Calculated properties

InSc$_{11}$Bi$_{12}$O$_{48}$ (C2) | HSEsol | total magnetic moment 0.00 μB per formula unit
TaTi$_{2}$ScZn$_{2}$O$_{10}$ (Pbcm) | r²SCANh | total magnetic moment 0.00 μB per formula unit
Si$_{2}$H$_{6}$Te (Pnn2) | r²SCAN+rVV10 | total magnetic moment 0.00 μB per formula unit
CoRb$_{2}$F$_{4}$ (I4/mmm) | r2SCAN (remark: other calculations of this phase find no net moment) | total magnetic moment 3.00 μB per formula unit
PtCo$_{3}$ (I4/mmm) | BEEF-vdW | total magnetic moment 5.54 μB per formula unit
Mn$_{3}$Cr$_{2}$Ti (P4/mmm) | r2SCAN | total magnetic moment 2.5 μB per formula unit
Fe$_{13}$Ge$_{3}$ (Pm$\bar{3}$m) | HSE06 | total magnetic moment 36.67 μB per formula unit
IrMnZr (Imma) | MVS | total magnetic moment 0.00 μB per formula unit
Pt$_{2}$Co$_{3}$Mn$_{5}$ (P4/mmm) | PBEsol (remark: another spin order may be lower) | total magnetic moment 20.30 μB per formula unit
Ni$_{2}$FeCa$_{4}$C$_{5}$ (C2/m) | r2SCAN (remark: not the ground state) | total magnetic moment 2.17 μB per formula unit
HfY$_{6}$N$_{6}$F$_{2}$ (R$\bar{3}$m) | r²SCAN+rVV10 | total magnetic moment 0.00 μB per formula unit
SnAg$_{2}$Na (Fm$\bar{3}$m) | r2SCAN | total magnetic moment 0.00 μB per formula unit
Zn3GaOF7 (Imm2) | HSE06 | total magnetic moment 0.00 μB per formula unit
Ti4CoBi2 (I4/mcm) | r2SCAN (remark: the magnetic order is undecided) | total magnetic moment 0.00 μB per formula unit
orthorhombic Ti$_{2}$La$_{2}$O$_{7}$ (Cmc2$_{1}$) | r²SCAN+rVV10 | total magnetic moment 0.00 μB per formula unit
FeCdTlF$_{6}$ (P$\bar{3}$1c) | r²SCAN+U | total magnetic moment 0.00 μB per formula unit
orthorhombic Y2MnCo2 (Immm) | TM (remark: other calculations of this phase find no net moment) | total magnetic moment 3.43 μB per formula unit
LiPb2Br5 (Pbam) | r²SCAN+rVV10 | total magnetic moment 0.00 μB per formula unit
fluorite-type MgF$_{2}$ | r2SCAN | total magnetic moment 0.00 μB per formula unit
CsNaMn2P2 (P4mm) | r²SCAN+rVV10 | total magnetic moment 0.00 μB per formula unit
orthorhombic MgCuO2 (Pmc2_1) | PBEsol (remark: another spin order may be lower) | total magnetic moment 1.00 μB per formula unit
TlPuSiS4 (P-1) | r²SCAN+rVV10 | total magnetic moment 5.00 μB per formula unit
Bi$_{3}$CuZr$_{5}$ (P6$_{3}$/mcm) | r²SCAN+rVV10 | total magnetic moment 0.00 μB per formula unit
Al$_{2}$GaCoO$_{6}$ (Pc) | r2SCAN | total magnetic moment 0.00 μB per formula unit
Cu$_{3}$La (Pmma) | r²SCAN+rVV10 | total magnetic moment 0.00 μB per formula unit
VF$_{3}$Cl (Pm$\bar{3}$m) | PBEsol (remark: doubtful: the run may have ended in a false, metastable or unconverged electronic or spin state; another spin order may be lower) | total magnetic moment 1.84 μB per formula unit
AlZnCdSbTe$_{2}$ (Cm) | r2SCAN | total magnetic moment 0.00 μB per formula unit
GaMn$_{3}$N (Pm$\bar{3}$m) | rSCAN | total magnetic moment 10.32 μB per formula unit
Ni$_{5}$Co (C2/m) | r2SCAN | total magnetic moment 5.50 μB per formula unit
Co$_{7}$CuCa$_{4}$Sr$_{4}$O$_{24}$ (Cm) | r²SCAN+U | total magnetic moment 18.72 μB per formula unit
V$_{3}$RhS$_{6}$ (P$\bar{1}$) | r2SCAN | total magnetic moment 0.00 μB per formula unit
Fe$_{3}$Pt (R$\bar{3}$m) | PBEsol+SOC | total magnetic moment 8.41 μB per formula unit